We ran hybrid DFT (HSE06) on rhombohedral BeCd₄SSe₄ in R3m and found that its softest optical mode frequency at q = 0 (negative if unstable) is 26.99 1/cm. We ran DFT (r2SCAN) on tetragonal AgPN₂ in I4̄2d and found that its softest optical mode frequency at q = 0 (negative if unstable) is 97.23 1/cm, its direction-averaged optical dielectric constant is 5.516, its orientationally averaged refractive index in the long-wavelength limit is 2.349 and its birefringence Δn (n_e − n_o) is -0.056. When trigonal Na₂CdSTe in P3m1 (shear strain of +1.12% between the [11̄00] and [0001] directions) is calculated with SOGGA, the softest optical mode frequency at q = 0 (negative if unstable) is 79.96 1/cm. We ran PET-OMAD-S (machine-learned potential) on L12 TiAl₃ (ε_[110] = +1%, uniaxial) and found that its softest optical mode frequency at q = 0 (negative if unstable) is 246.4 1/cm. We ran DFT (PBEsol) on orthorhombic Ti₂Ga in Cmcm and found that its softest optical mode frequency at q = 0 (negative if unstable) is 91.35 1/cm. When trigonal In₄P₃As in P3m1 (ε_[0001] = +2.4%, uniaxial) is calculated with DFT (PBEsol), the softest optical mode frequency at q = 0 (negative if unstable) is 39.05 1/cm. We ran hybrid DFT (HSE06) on trigonal CdZn₃S₃Te in P3m1 (under uniaxial strain of +1.5% in the [11̄00] direction, other dimensions fixed) and found that its softest optical mode frequency at q = 0 (negative if unstable) is 41.01 1/cm. When cubic Mg₂SiSe₄ in Fd3̄m is calculated with optB88-vdW, the softest optical mode frequency at q = 0 (negative if unstable) is 47.79 1/cm. When Ga3AlAs2Sb2 in R3m is calculated with DFT (r2SCAN), the softest optical mode frequency at q = 0 (negative if unstable) is 42.18 1/cm. We ran DFT (r2SCAN) on hexagonal Mn₃N in P6̄m2 and found that its softest optical mode frequency at q = 0 (negative if unstable) is 187.1 1/cm. When monoclinic Mg₂HfZrN₄ in P2/m is calculated with PET-OMat-S (machine-learned potential), the softest optical mode frequency at q = 0 (negative if unstable) is 102.6 1/cm. When Cd3Mg2STe4 in Imm2 is calculated with DFT (r2SCAN), the softest optical mode frequency at q = 0 (negative if unstable) is 30.50 1/cm, the average lattice thermal conductivity at room temperature is 4.403 W m-1 K-1 and the average κ_L at room temperature (isotopically pure) is 4.488 W m-1 K-1. We ran DFT (PBEsol) on tetragonal MoVSi in P4/nmm and found that its softest optical mode frequency at q = 0 (negative if unstable) is 126.4 1/cm. When TiMoCN in P-3m1 is calculated with DFT (PBEsol), the softest optical mode frequency at q = 0 (negative if unstable) is 134.6 1/cm, the 300 K lattice-scattering resistivity in the basal plane is 26.30 μΩ-cm, the c-axis electron-phonon resistivity at room temperature is 131.7 μΩ-cm, the e-ph coupling constant is 0.459 and the electron mean free path at room temperature is 3.372 nm. We ran HSE06+D3(BJ) on tetragonal YBiO₂I₂ in P4mm ((001)-plane biaxial strain: +3%, cell clamped out of plane) and found that its softest optical mode frequency at q = 0 (negative if unstable) is 32.41 1/cm. We ran DFT (PBEsol) on orthorhombic InS in Pnnm (biaxial ε_∥ = -1%, (100) plane) and found that its softest optical mode frequency at q = 0 (negative if unstable) is 39.65 1/cm, its direction-averaged optical dielectric constant is 10.22 and its orientationally averaged refractive index in the long-wavelength limit is 3.197. We ran PET-OMat-S (machine-learned potential) on monoclinic CuCo₃Pt₂ in P2/m and found that its softest optical mode frequency at q = 0 (negative if unstable) is 68.34 1/cm. We ran HSE12 on Cs2SrPbBi2 in P-4m2 and found that its softest optical mode frequency at q = 0 (negative if unstable) is 20.24 1/cm. When wurtzite InP (shear strain of +1.5% between the [112̄0] and [0001] directions) is calculated with hybrid DFT (HSE06), the softest optical mode frequency at q = 0 (negative if unstable) is 55.93 1/cm. We ran DFT (PBEsol) on tetragonal ZrZnSn₂ in P4/mmm (with the lattice vectors of ZrZnAl₂) and found that its softest optical mode frequency at q = 0 (negative if unstable) is 129.5 1/cm. We ran optB88-vdW on trigonal CsLi₅Bi₂ in P3m1 and found that its softest optical mode frequency at q = 0 (negative if unstable) is 19.10 1/cm. We ran DFT (PBEsol) on tetragonal CaGaInS₄ in P4/nbm and found that its softest optical mode frequency at q = 0 (negative if unstable) is 55.71 1/cm, its direction-averaged optical dielectric constant is 6.386, its orientationally averaged refractive index in the long-wavelength limit is 2.527 and its birefringence Δn (n_e − n_o) is 0.335. We ran rVV10 on rhombohedral ZrTe₂ in R3̄m (biaxial ε_∥ = +1%, (0001) plane) and found that its softest optical mode frequency at q = 0 (negative if unstable) is 93.85 1/cm. When Cu2In3 in P-3m1 is calculated with hybrid DFT (HSE06), the softest optical mode frequency at q = 0 (negative if unstable) is 66.09 1/cm. We ran hybrid DFT (HSE06) on monoclinic Sr₅MgS₆ in C2/m (ε_[010] = -1.2%, uniaxial) and found that its softest optical mode frequency at q = 0 (negative if unstable) is 92.06 1/cm. We ran MACE-MPA-0 (machine-learned potential) on orthorhombic MoCo₅PtAl in Amm2 and found that its softest optical mode frequency at q = 0 (negative if unstable) is 89.25 1/cm. We ran DFT (r2SCAN) on rhombohedral Ga₂Al₂P₃As in R3m and found that its softest optical mode frequency at q = 0 (negative if unstable) is 66.72 1/cm, its average lattice thermal conductivity at room temperature is 41.80 W m-1 K-1, its in-plane (⊥ c) lattice thermal conductivity at room temperature is 46.91 W m-1 K-1, its κ_ph ∥ c at room temperature is 31.58 W m-1 K-1 and its average κ_L at room temperature (isotopically pure) is 42.87 W m-1 K-1. When monoclinic LaAlTa₂O₈ in P2 is calculated with MACE-MPA-0 (machine-learned potential), the softest optical mode frequency at q = 0 (negative if unstable) is 32.15 1/cm. When cubic Mg₄ZnCd₃Al₄ in P4̄3m is calculated with DFT (PBEsol), the softest optical mode frequency at q = 0 (negative if unstable) is 74.36 1/cm. When tetragonal Sc₂Zr₂CoNiZn₂ in I4mm is calculated with hybrid DFT (HSE06), the softest optical mode frequency at q = 0 (negative if unstable) is 55.15 1/cm. When cubic SnHg₃S₄ in P4̄3m is calculated with DFT (r2SCAN), the softest optical mode frequency at q = 0 (negative if unstable) is 14.33 1/cm. When rhombohedral InGa₂B₂As₅ in R3m (at 3 GPa) is calculated with DFT (r2SCAN), the softest optical mode frequency at q = 0 (negative if unstable) is 35.35 1/cm.